| compound | space group | case | theory | remark | result |
|---|---|---|---|---|---|
| Na3VO4·3H2O | R3 | self-trapped electron | r2SCAN | - | E<sub>trap</sub> 1.13 eV; E<sub>c</sub> − E<sub>t</sub> 2.42 eV; distortion energy E<sub>dist</sub> 1.29 eV |
| C<sub>16</sub>H<sub>14</sub>N<sub>4</sub>O<sub>6</sub> | P2<sub>1</sub>/c | small electron polaron | r2SCAN+rVV10 | - | E<sub>trap</sub> 0.37 eV; E<sub>c</sub> − E<sub>t</sub> 0.89 eV; distortion energy E<sub>dist</sub> 0.52 eV; activation energy for hopping 0.06 eV |
| As<sub>2</sub>O<sub>5</sub> | P4<sub>1</sub>2<sub>1</sub>2 | small hole polaron | r2SCAN | - | E<sub>trap</sub> 0.80 eV; energy level above the valence band maximum 2.04 eV; distortion energy E<sub>dist</sub> 1.24 eV; activation energy for hopping 0.03 eV |
| YSi<sub>3</sub>N<sub>5</sub> | P2<sub>1</sub>2<sub>1</sub>2<sub>1</sub> | small electron polaron | r2SCAN | - | E<sub>trap</sub> 0.51 eV; E<sub>c</sub> − E<sub>t</sub> 2.27 eV; distortion energy E<sub>dist</sub> 1.76 eV; activation energy for hopping 0.22 eV |
| double perovskite Ba<sub>2</sub>MgWO<sub>6</sub> | Fm-3m | small hole polaron | r2SCAN | - | E<sub>trap</sub> 0.46 eV; energy level above the valence band maximum 1.60 eV; distortion energy E<sub>dist</sub> 1.14 eV; activation energy for hopping 0.15 eV |
| β-SrCN<sub>2</sub> | - | small electron polaron | r2SCAN | no self-trapped carrier was found | E<sub>trap</sub> 0.00 eV |
| Sn<sub>2</sub>O<sub>3</sub> | R-3 | small electron polaron | r2SCAN+rVV10 | - | E<sub>trap</sub> 0.11 eV; E<sub>c</sub> − E<sub>t</sub> 0.91 eV; distortion energy E<sub>dist</sub> 0.80 eV |
| In<sub>2</sub>AlSb<sub>3</sub> | I-4m2 | small electron polaron | r2SCAN+rVV10 | no self-trapped carrier was found | E<sub>trap</sub> 0.00 eV |
| Cu<sub>2</sub>SiSeS<sub>2</sub> | Imm2 | small electron polaron | r2SCAN | no self-trapped carrier was found | E<sub>trap</sub> 0.00 eV |
| LaZnSbO | P4/nmm | small electron polaron | r2SCAN | no self-trapped carrier was found | E<sub>trap</sub> 0.00 eV |
| wurtzstannite Cu<sub>2</sub>CdGeS<sub>4</sub> | - | small electron polaron | r2SCAN | no self-trapped carrier was found | E<sub>trap</sub> 0.00 eV |
| La<sub>3</sub>AgSiS<sub>7</sub> | P6<sub>3</sub> | small electron polaron | r2SCAN | no self-trapped carrier was found | E<sub>trap</sub> 0.00 eV |
| LuBiO<sub>3</sub> | C2/c | small electron polaron | r2SCAN | - | E<sub>trap</sub> 0.43 eV; E<sub>c</sub> − E<sub>t</sub> 2.10 eV; distortion energy E<sub>dist</sub> 1.67 eV |
| Zr2Pt2GaBi | I-42d | self-trapped electron | r2SCAN | no self-trapped carrier was found | E<sub>trap</sub> 0.00 eV |
| SrBi<sub>2</sub>O<sub>6</sub> | P-31m | small electron polaron | r2SCAN | no self-trapped carrier was found | E<sub>trap</sub> 0.00 eV |
| rhombohedral BaTiO<sub>3</sub> | - | small hole polaron | r2SCAN | - | E<sub>trap</sub> 0.29 eV; energy level above the valence band maximum 1.12 eV; distortion energy E<sub>dist</sub> 0.83 eV |
| ZnS | P3m1 | small hole polaron | r2SCAN | no self-trapped carrier was found | E<sub>trap</sub> 0.00 eV |
| Hf3SiO8 | I-42m | self-trapped electron | r2SCAN | - | E<sub>trap</sub> 0.60 eV; E<sub>c</sub> − E<sub>t</sub> 1.49 eV; distortion energy E<sub>dist</sub> 0.89 eV; activation energy for hopping 0.23 eV |
| B-Nb<sub>2</sub>O<sub>5</sub> | C2/c | small electron polaron | r2SCAN | - | E<sub>trap</sub> 0.05 eV; E<sub>c</sub> − E<sub>t</sub> 0.67 eV; distortion energy E<sub>dist</sub> 0.62 eV |
| Bi<sub>3</sub>SbTe<sub>6</sub> | R-3m | small electron polaron | r2SCAN+rVV10 | no self-trapped carrier was found | E<sub>trap</sub> 0.00 eV |
| C<sub>15</sub>H<sub>15</sub>NO<sub>8</sub> | P-1 | small hole polaron | r2SCAN+rVV10 | - | E<sub>trap</sub> 0.49 eV; energy level above the valence band maximum 1.07 eV; distortion energy E<sub>dist</sub> 0.58 eV |
| Be<sub>4</sub>Te<sub>3</sub>Se | P-4m2 | small electron polaron | r2SCAN | no self-trapped carrier was found | E<sub>trap</sub> 0.00 eV |
| 3C-SiC | - | small hole polaron | r2SCAN | no self-trapped carrier was found | E<sub>trap</sub> 0.00 eV |
| Zn<sub>4</sub>Se<sub>3</sub>S | R3m | small electron polaron | r2SCAN | no self-trapped carrier was found | E<sub>trap</sub> 0.00 eV |